Calculated properties

compound	space group	functional	remark	result
TlPbTe2Cl2	P-1	r2SCAN+rVV10	-	magnetic moment 0.00 μB/formula unit
Hf2Mn3Fe	R-3m, #166	HSEsol	other calculations of this phase find no net moment	net magnetic moment per f.u. 10.86 μ_B
Ba2TiO3(O2)	P212121, #19	r²SCAN	-	net moment per formula unit 0.00 μB
Ta2AuAl3	P63/mmc, #194	r²SCAN	-	total spin moment per formula unit 0.00 μB
Ni3RuSb3	Cc, #9	r2SCAN+rVV10	-	magnetic moment 0.00 μB/formula unit
YCuIn2	Cmcm, #63	r2SCAN+rVV10	-	total magnetic moment 0.00 μB/formula unit
Pb2Lu2O7	Fd-3m, #227	r²SCAN	-	total magnetic moment 0.00 μB per formula unit
Co4Pt3Ni3	P3m1, #156	r²SCAN	another spin order may be lower	net magnetic moment 11.26 μB per formula unit
TiV3O6	R3, #146	r²SCAN	other calculations of this phase find no net moment	magnetic moment 7.0 μB/formula unit
Ta5As4	I4/m, #87	PBE	-	net moment per formula unit 0.00 μB
KNa2HfCl8	P2/m, #10	r2SCAN+rVV10	-	total spin moment 0.00 μB/formula unit
Mn3PaSe6	R3, #146	r²SCAN	-	total magnetic moment per formula unit 14.0 μB
Ni2Cu2Be3Ge	P4/mmm	r²SCAN	-	magnetic moment 0.00 μB/formula unit
CoNiSn3	Pnma, #62	r²SCAN	-	net magnetic moment 0.00 μB/formula unit
ScHfFeCo	P4mm, #99	r²SCAN	-	net magnetic moment per f.u. 0.19 μ_B
double perovskite Sr2YbNbO6	-	PBE0	in its own antiferromagnetic order	net magnetic moment per f.u. 0.00 μ_B